hexagonal Bi3(TeO6)(BO3) in P6_3
functional: PBE0
volume of the unit cell: 397.6 Å³
number of atoms in the cell: 28

cubic MgYNi4 in F-43m
functional: mBEEF
volume of the unit cell: 332.8 Å³
number of formula units Z: 4
volume per atom: 13.87 Å³

ScNi2 in Fd-3m
functional: r2SCAN meta-GGA
volume of the unit cell: 321.1 Å³
number of formula units Z: 8

orthorhombic TlTaS3 in Pnma
functional: r2SCAN+rVV10
volume of the unit cell: 459.8 Å³
number of formula units Z: 4